| crystal | space group | case | functional | remark | top zone-centre optical mode [cm^-1] |
|---|---|---|---|---|---|
| SrS3 | Aea2 | on the lattice of BaS3 | r2SCAN | without LO-TO splitting | 471 |